r2SCAN+U predicts that CuMgPu2O8 [Cmmm, #65] has a d_NN(Cu–O) of 1.89 Å, a d_NN(Pu–O) of 1.89 Å and a d_NN(Mg–O) of 1.96 Å.

r2SCAN meta-GGA gives Rb3Ca4F12 [Im-3] a d_NN(Ca–F) of 2.24 Å and a d_NN(Rb–F) of 3.01 Å.

r2SCAN+rVV10 predicts that In2Po5 [C2/m] has a d_NN(In–Po) of 2.85 Å and a smallest polonium–polonium separation d_min of 3.19 Å.

r2SCAN+rVV10 gives CsMnP [P4/nmm, #129] a d_NN(Mn–P) of 2.49 Å and a d_NN(Cs–P) of 3.47 Å.

r2SCAN+rVV10 predicts that CaSb2F12 [C2, #5] has a d_NN(Sb–F) of 1.85 Å and a d_NN(Ca–F) of 2.26 Å.

r2SCAN meta-GGA predicts that Sc6RhSb2 [P-62m, #189] has a d_NN(Sc–Rh) of 2.69 Å and a d_NN(Sc–Sb) of 3.00 Å.

r2SCAN meta-GGA gives LaNiGa3 [I4mm, #107] a d_NN(Ni–Ga) of 2.36 Å and a d_NN(La–Ga) of 3.16 Å.

r2SCAN meta-GGA predicts that LaPt2Sb2 [P4/nmm, #129] has a d_NN(Pt–Sb) of 2.60 Å and a d_NN(La–Pt) of 3.41 Å.

r2SCAN+U gives CeMo3(BO3)4 [R32] a d_NN(B–O) of 1.37 Å, a d_NN(Mo–O) of 2.10 Å and a d_NN(Ce–O) of 2.46 Å.

r2SCAN meta-GGA predicts that HfFe2Pd9 [P4/mmm, #123] has a d_NN(Fe–Pd) of 2.71 Å, a smallest palladium–palladium separation d_min of 2.73 Å and a d_NN(Hf–Pd) of 2.77 Å.

r2SCAN+rVV10 gives CsRb2CuO2 [Pnnm, #58] a d_NN(Cu–O) of 1.79 Å, a d_NN(Rb–O) of 2.72 Å and a d_NN(Cs–O) of 3.31 Å.

r2SCAN+rVV10 predicts that FrCuSb2S4 [C2/c, #15] has a d_NN(Cu–S) of 2.25 Å, a d_NN(Sb–S) of 2.45 Å and a d_NN(Fr–S) of 3.54 Å.